We ran Boltzmann transport at a constant relaxation time (r²SCAN's bands fitted to HSE06's, with spin-orbit coupling) on CdSbAs (I212121, No. 24) (temperature: 600, bands: hse06) and found that its Seebeck coefficient without doping at 600 K is -130 μV/K.